Calculated properties

tetragonal ordered Zr₀.₅Ti₀.₅O₂ in I4̄m2, tetragonal; PBEsol; unit cell volume 153.3 Å³; number of atoms in the cell 12